r2SCAN gives Np-237 Moessbauer spectrometry of Sr<sub>2</sub>HgNpO<sub>6</sub> [C2/m] a Np isomer shift relative to NpAl<sub>2</sub> of -61 mm/s.

r2SCAN predicts that Np-237 Moessbauer spectrometry of Np(SO<sub>4</sub>)<sub>2</sub> [C2/m] has a Np isomer shift relative to NpAl<sub>2</sub> of 5 mm/s.

r2SCAN predicts that Np-237 Moessbauer spectrometry of Ag<sub>2</sub>HgNpO<sub>6</sub> [P-1] has a Np isomer shift relative to NpAl<sub>2</sub> of -73 mm/s.

r2SCAN+rVV10 predicts that the 237Np Mössbauer spectrum of K2Cu2NpTe4 [C2/m] has a Np isomer shift relative to NpAl<sub>2</sub> of 8 mm/s.

r2SCAN predicts that the 237Np Mössbauer spectrum of NpCr2Si2 [I4/mmm] has a Np isomer shift relative to NpAl<sub>2</sub> of 4 mm/s.

r2SCAN+rVV10 gives Np-237 Moessbauer spectrometry of Na<sub>4</sub>NpSe<sub>5</sub> [I4/m] a Np isomer shift relative to NpAl<sub>2</sub> of -22 mm/s.

r2SCAN+rVV10 gives Np-237 Moessbauer spectrometry of Tl<sub>3</sub>La<sub>3</sub>NpS<sub>8</sub> [R-3m] a Np isomer shift relative to NpAl<sub>2</sub> of -3 mm/s.

r2SCAN predicts that Np-237 Moessbauer spectrometry of TlNpTiCl<sub>6</sub> [P-31c] has a Np isomer shift relative to NpAl<sub>2</sub> of 30 mm/s.